DFT results

Task: estimate the r2SCAN+U result for rhombohedral As₂BaNi₂O₈ in R3̄ (at T = 300 K).
Answer: median vg (heat carriers, lowest-κ direction) 1.6 km/s and median phonon lifetime (heat-carrying modes, minimum-κ direction) 11 ps